Simulation summary

PBE+U run on intermetallic Eu8CoGa3 in P6_3mc (remark: another spin order may be lower) finished: net magnetic moment = 58.66 μB per formula unit
r2SCAN run on KMn2H7 (potassium manganese hydride) in Cmmm (remark: another spin order may be lower) finished: total magnetic moment = 7.37 μB/formula unit
r2SCAN+D4 run on Cd(NH2)I in Pmma finished: net moment = 0.00 μB/formula unit
revTPSS run on La5Si3 in I4/mcm finished: net moment per formula unit = 0.00 μB
vdW-DF-cx run on HfGeTe4 in Cmc2_1 finished: magnetic moment = 0.00 μB per formula unit
PBEsol run on CuAgP4 (copper silver phosphide) in P2_1/c finished: magnetic moment per formula unit = 0.00 μB
r2SCAN run on ZrTaC2 (zirconium tantalum carbide) in I4_1/amd finished: total spin moment per formula unit = 0.00 μB
r2SCAN run on Ca5(BO3)3F in Cm finished: total magnetic moment = 0.00 μB per formula unit
r2SCAN run on tetragonal YOCl finished: total magnetic moment = 0.00 μB per formula unit
r2SCAN+rVV10 run on GeBN2Cl in Cmcm finished: magnetic moment = 0.00 μB per formula unit
r2SCAN run on La2NpO6 (lanthanum neptunium oxide) in C2/m (remark: the magnetic order is undecided) finished: total spin moment = 1.00 μB per formula unit
r2SCAN+rVV10 run on Sr3Fe2O5(OH)4 in P1 finished: total moment μ_tot = 0.00 μB per formula unit
r2SCAN run on Fe2P2O7 in P2_1/c (remark: other calculations of this phase find no net moment) finished: net magnetic moment = 8.00 μB/formula unit
r2SCAN run on ZrOSe in P4/nmm finished: magnetic moment = 0.00 μB per formula unit
MS2 run on CdFe2O4 (cadmium iron oxide) in I4_1/amd finished: total magnetic moment = 0.00 μB per formula unit
r2SCAN run on GaAl3O6 (gallium aluminum oxide) in Ia-3 finished: total spin moment per formula unit = 0.00 μB
r2SCAN run on La12Sn4C3 (lanthanum tin carbide) in Im-3m finished: total magnetic moment = 1.31 μB per formula unit
mBEEF run on Fe3Co2Ni7 in C2 (remark: another spin order may be lower) finished: total spin moment per formula unit = 17.38 μB
r2SCAN run on AlB2-type MnB2 in P6/mmm finished: net moment per formula unit = 0.00 μB
PBE run on Mo3Ni2C (molybdenum nickel carbide) in P4_132 finished: magnetic moment = 0.00 μB per formula unit
r2SCAN run on Ti4CoIr in P4/nbm finished: magnetic moment = 0.00 μB per formula unit
r2SCAN run on Ca2PdGe3 (calcium palladium germanide) in P6/mmm finished: magnetic moment = 0.00 μB/formula unit
HISS run on FeSb2 (iron antimonide) in I4/mcm finished: magnetic moment = 2.91 μB/formula unit
r2SCAN+rVV10 run on ScTe2 (scandium telluride) in P-3m1 finished: magnetic moment = 0.00 μB/formula unit